InPt₂Mg (space group P4/mmm)
functional: PET-OMat-S (machine-learned potential)
E_f: -0.7 eV atom⁻¹

Au₄Tl₂Se₃ (space group Pmmn)
functional: r2SCAN
E_f: -0.3 eV atom⁻¹

C2H18N8O8P2 (space group P-1)
functional: r²SCAN+rVV10
E_f: -0.8 eV atom⁻¹

Co₁₇Sc₂C₂ (space group C2/m)
functional: r2SCAN
E_f: 0.0 eV atom⁻¹

C₆H₁₃HgNO₂Se (space group P2₁)
functional: r²SCAN+rVV10
E_f: -0.3 eV atom⁻¹

FeTlP₃O₉ (space group P1)
functional: r²SCAN+U
E_f: -2.2 eV atom⁻¹

Ba2Cu(AsO4)2 (space group C2/m)
functional: r2SCAN
E_f: -2.0 eV atom⁻¹

Ru₃ZrSr₄O₁₂ (space group C2/m)
functional: r2SCAN
E_f: -2.4 eV atom⁻¹

C₉H₁₀N₂ (space group P2₁)
functional: r²SCAN+rVV10
E_f: 0.0 eV atom⁻¹

calcium arsenide (space group Fddd), nonmagnetic calculation
functional: r2SCAN
E_f: -1.2 eV atom⁻¹

ZrBa₆Se₆S₂ (space group I4/mmm)
functional: vdW-DF3-opt1
E_f: -2.0 eV atom⁻¹

V₂MgCl₆ (space group C2/m)
functional: optPBE-vdW
remark: not the ground state
E_f: -1.6 eV atom⁻¹

RhSr₅ (space group Pnma)
functional: r2SCAN
E_f: -0.1 eV atom⁻¹

SnCu₈ (space group I4/mmm)
functional: HSE06
remark: doubtful: it includes the strain energy of another functional's geometry
E_f: 0.0 eV atom⁻¹

Al₄Ga₄OsRu₃ (space group P4mm)
functional: r2SCAN
E_f: -0.5 eV atom⁻¹

LaAlGe2 (space group P-3m1)
functional: OFR2
remark: doubtful: it includes the strain energy of another functional's geometry
E_f: -0.6 eV atom⁻¹

Ga₄Cd₃ZnMg₄ (space group P4̄3m)
functional: PBEsol
E_f: 0.0 eV atom⁻¹

Sc2GeTe (space group P3m1), P3m1 order with 38% unlike pairs
functional: PBEsol
E_f: -1.0 eV atom⁻¹

Pt₄Mg₂As (space group P4/mmm)
functional: r2SCAN
E_f: -0.6 eV atom⁻¹

ScAsS (space group P4/nmm)
functional: r2SCAN
E_f: -1.5 eV atom⁻¹

NaGd2F7 (space group R-3m)
functional: r2SCAN
E_f: -4.1 eV atom⁻¹

Ba2AuP3 (space group P21/c)
functional: r²SCAN+rVV10
E_f: -1.0 eV atom⁻¹

Rh₈V (space group I4/mmm)
functional: r2SCAN
E_f: -0.2 eV atom⁻¹

CdS₁₋ₓTeₓ (x = 0.1) (space group P6₃mc), random substitutional alloy
functional: r²SCAN+rVV10
E_f: -0.7 eV atom⁻¹

FeCuO (space group P4/nmm)
functional: r2SCAN
E_f: -0.7 eV atom⁻¹

W₃HfC₂N₂ (space group C2/m)
functional: PBEsol
E_f: -0.5 eV atom⁻¹

Ir8Te5S7 (space group P1)
functional: LDA
remark: doubtful: it includes the strain energy of another functional's geometry
E_f: -0.2 eV atom⁻¹

RbIBr (space group C2/m)
functional: MACE-MPA-0 (machine-learned potential)
E_f: -1.4 eV atom⁻¹

TiInAu₃Te₄ (space group P4̄3m)
functional: r²SCAN+rVV10
E_f: -0.2 eV atom⁻¹

Zr₃₀N₃₆Cl (space group Cm), nonmagnetic calculation
functional: r2SCAN
E_f: -1.8 eV atom⁻¹

Pt₂IrZr (space group P4/mmm)
functional: r2SCAN
E_f: -1.0 eV atom⁻¹

Ni₃Mg₂O₈ (space group P6₃mc)
functional: r²SCAN+U
E_f: -1.4 eV atom⁻¹